HSE06 predicts that tetragonal BeS$_2$ [P$\bar{4}$2$_1$m] has a theoretical direct gap E$_g$^dir of 3.71 eV, a mass density of 1.95 g/cm3 and an E$_{hull}$ (compound itself excluded from the hull) of 124 meV atom⁻¹.